Calculated properties

Crystal & Space group & Theory & Result \\
\hline
copper(I) aluminate & #160 & DFT (PBE) & unit cell volume (hexagonal axes) 137.9 Å³; number of formula units Z 3 \\
ZnSb2Se & #160 & r²SCAN+D3(BJ) & unit cell volume (hexagonal axes, Z = 3) 343.3 Å³ \\
RbNaS & #129 & DFT (PBEsol) & unit cell volume (Z = 2) 163.1 Å³ \\
Ca4SnO5 & #79 & DFT (PBEsol) & unit cell volume (20 atoms) 283.6 Å³ \\
B1 carborundum & - & DFT (PBE) & unit cell volume (Z = 4) 66.75 Å³ \\
zirconium(IV) selenide & #166 & r²SCAN+D3(BJ) & unit cell volume (hexagonal axes) 236.1 Å³; number of formula units Z 3; volume per atom 26.23 Å³ \\
HfNiSi & #166 & MACE-MPA-0 (machine-learned potential) & unit cell volume (hexagonal axes, Z = 12) 584.9 Å³ \\
SrBaRu2O6 & #121 & SevenNet-l3i5 (machine-learned potential) & unit cell volume 261.0 Å³; number of formula units Z 2 \\